Calculated properties

* LaZn3P3 in P63/m, No. 176: r2SCAN shifted to the HSE06 gap calculated onset energy in excess of the band gap Eg 0.48 eV, direct absorption edge (α = 10 μm⁻¹) 1.95 eV, α at 589 nm (direct transitions only) 11 per μm, ideal solar cell efficiency η (thickness L = 0.5 μm, direct absorption) 19.5 %
* K3Sr2PaTe6 in C2/m, No. 12: r2SCAN shifted to the HSE06 gap + spin-orbit coupling calculated onset energy in excess of the band gap Eg 0.03 eV, direct absorption edge (α = 10 μm⁻¹) 2.48 eV, α at 589 nm (direct transitions only) 0.00 per μm, ideal solar cell efficiency η (thickness L = 0.5 μm, direct absorption) 18.9 %
* LiSr3MoO6 in C2/c, No. 15: r2SCAN+U shifted to the HSE06 gap calculated onset energy in excess of the band gap Eg 0.27 eV, direct absorption edge (α = 10 μm⁻¹) 3.91 eV, α at 589 nm (direct transitions only) 9.1 per μm, ideal solar cell efficiency η (thickness L = 0.5 μm, direct absorption) 14.6 %
* SrAg2CoF8 in P1, No. 1: r2SCAN+U shifted to the HSE06 gap calculated onset energy in excess of the band gap Eg 0.02 eV, direct absorption edge (α = 10 μm⁻¹) 2.22 eV, α at 589 nm (direct transitions only) 0.00 per μm, ideal solar cell efficiency η (thickness L = 0.5 μm, direct absorption) 18.6 %
* CuCrZrS4 in P2: r2SCAN shifted to the HSE06 gap calculated onset energy in excess of the band gap Eg 0.21 eV, direct absorption edge (α = 10 μm⁻¹) 1.95 eV, α at 589 nm (direct transitions only) 22 per μm, ideal solar cell efficiency η (thickness L = 0.5 μm, direct absorption) 24.7 %
* Li4SnIrO6 in C2, No. 5: r2SCAN shifted to the HSE06 gap calculated onset energy in excess of the band gap Eg 0.01 eV, direct absorption edge (α = 10 μm⁻¹) 1.77 eV, ideal solar cell efficiency η (thickness L = 0.5 μm, direct absorption) 21.8 %
* Pb2TeO6 in P-31c, No. 163: r2SCAN shifted to the HSE06 gap calculated onset energy in excess of the band gap Eg 0.46 eV, direct absorption edge (α = 10 μm⁻¹) 3.39 eV, α at 589 nm (direct transitions only) 0.00 per μm, ideal solar cell efficiency η (thickness L = 0.5 μm, direct absorption) 7.4 %
* Ag2P2O7 in C2/m, No. 12: r2SCAN shifted to the HSE06 gap calculated onset energy in excess of the band gap Eg 0.07 eV, direct absorption edge (α = 10 μm⁻¹) 2.21 eV, α at 589 nm (direct transitions only) 0.00 per μm, ideal solar cell efficiency η (thickness L = 0.5 μm, direct absorption) 19.0 %
* Bi6FeP2O14F2 in C2/c, No. 15: r2SCAN+U shifted to the HSE06 gap calculated onset energy in excess of the band gap Eg 1.90 eV, direct absorption edge (α = 10 μm⁻¹) 4.61 eV, α at 589 nm (direct transitions only) 0.00 per μm, ideal solar cell efficiency η (thickness L = 0.5 μm, direct absorption) 1.5 %
* LaAsSe3 in Pnma, No. 62: r2SCAN shifted to the HSE06 gap calculated onset energy in excess of the band gap Eg 0.48 eV, direct absorption edge (α = 10 μm⁻¹) 1.61 eV, α at 589 nm (direct transitions only) 29 per μm, ideal solar cell efficiency η (thickness L = 0.5 μm, direct absorption) 16.4 %
* KAg2OsCl8 in P-1, No. 2: r2SCAN+rVV10 shifted to the HSE06 gap calculated onset energy in excess of the band gap Eg 0.08 eV, direct absorption edge (α = 10 μm⁻¹) 0.75 eV, α at 589 nm (direct transitions only) 9.8 per μm, ideal solar cell efficiency η (thickness L = 0.5 μm, direct absorption) 16.5 %
* AuScS2 in P2/c, No. 13: r2SCAN shifted to the HSE06 gap calculated onset energy in excess of the band gap Eg 0.67 eV, direct absorption edge (α = 10 μm⁻¹) 2.73 eV, α at 589 nm (direct transitions only) 0.00 per μm, ideal solar cell efficiency η (thickness L = 0.5 μm, direct absorption) 8.1 %
* Cs2SeS2 in Cmc21, No. 36: r2SCAN+rVV10 shifted to the HSE06 gap calculated onset energy in excess of the band gap Eg 0.09 eV, direct absorption edge (α = 10 μm⁻¹) 3.18 eV, α at 589 nm (direct transitions only) 0.00 per μm, ideal solar cell efficiency η (thickness L = 0.5 μm, direct absorption) 16.8 %
* Ag2MgSnS4 in P-42m, No. 111: r2SCAN shifted to the HSE06 gap calculated onset energy in excess of the band gap Eg 0.03 eV, direct absorption edge (α = 10 μm⁻¹) 2.71 eV, α at 589 nm (direct transitions only) 3.7 per μm, ideal solar cell efficiency η (thickness L = 0.5 μm, direct absorption) 28.6 %
* NbSeI in R3m, No. 160: r2SCAN+rVV10 shifted to the HSE06 gap calculated onset energy in excess of the band gap Eg 0.25 eV, direct absorption edge (α = 10 μm⁻¹) 1.95 eV, α at 589 nm (direct transitions only) 20 per μm, ideal solar cell efficiency η (thickness L = 0.5 μm, direct absorption) 25.3 %
* C8H9N3O3 in P21, No. 4: r2SCAN+rVV10 shifted to the HSE06 gap calculated onset energy in excess of the band gap Eg 1.16 eV, direct absorption edge (α = 10 μm⁻¹) 4.30 eV, α at 589 nm (direct transitions only) 0.00 per μm, ideal solar cell efficiency η (thickness L = 0.5 μm, direct absorption) 1.5 %
* SrMgTe2 in R-3m, No. 166: r2SCAN+rVV10 shifted to the HSE06 gap calculated onset energy in excess of the band gap Eg 0.56 eV, direct absorption edge (α = 10 μm⁻¹) 3.38 eV, α at 589 nm (direct transitions only) 0.00 per μm, ideal solar cell efficiency η (thickness L = 0.5 μm, direct absorption) 3.7 %
* CuPdCl6 in C2/m, No. 12: r2SCAN+rVV10 shifted to the HSE06 gap calculated onset energy in excess of the band gap Eg 0.59 eV, direct absorption edge (α = 10 μm⁻¹) 2.00 eV, α at 589 nm (direct transitions only) 20 per μm, ideal solar cell efficiency η (thickness L = 0.5 μm, direct absorption) 18.8 %
* Tl2GeBrCl3 in I4mm, No. 107: r2SCAN+rVV10 shifted to the HSE06 gap calculated onset energy in excess of the band gap Eg 0.00 eV, α at 589 nm (direct transitions only) 10 per μm, ideal solar cell efficiency η (thickness L = 0.5 μm, direct absorption) 23.8 %
* Cs2AgPdBr5 in P4/mmm, No. 123: r2SCAN+rVV10 shifted to the HSE06 gap calculated onset energy in excess of the band gap Eg 1.19 eV, direct absorption edge (α = 10 μm⁻¹) 2.48 eV, α at 589 nm (direct transitions only) 0.15 per μm, ideal solar cell efficiency η (thickness L = 0.5 μm, direct absorption) 7.0 %
* TcAlSi in P4/nmm: r2SCAN shifted to the HSE06 gap calculated onset energy in excess of the band gap Eg 0.44 eV, direct absorption edge (α = 10 μm⁻¹) 2.39 eV, α at 589 nm (direct transitions only) 2.8 per μm, ideal solar cell efficiency η (thickness L = 0.5 μm, direct absorption) 19.3 %
* Ca2CrVO7 in Cm, No. 8: r2SCAN+U shifted to the HSE06 gap calculated onset energy in excess of the band gap Eg 1.44 eV, direct absorption edge (α = 10 μm⁻¹) 4.02 eV, α at 589 nm (direct transitions only) 0.00 per μm, ideal solar cell efficiency η (thickness L = 0.5 μm, direct absorption) 4.3 %
* SrGeSe2 in C2/c, No. 15: r2SCAN+rVV10 shifted to the HSE06 gap calculated onset energy in excess of the band gap Eg 0.18 eV, direct absorption edge (α = 10 μm⁻¹) 2.70 eV, α at 589 nm (direct transitions only) 1.7 per μm, ideal solar cell efficiency η (thickness L = 0.5 μm, direct absorption) 20.2 %
* LiPdF3 in Immm, No. 71: r2SCAN shifted to the HSE06 gap calculated onset energy in excess of the band gap Eg 1.99 eV, direct absorption edge (α = 10 μm⁻¹) 6.61 eV, α at 589 nm (direct transitions only) 0.00 per μm, ideal solar cell efficiency η (thickness L = 0.5 μm, direct absorption) 3.2 %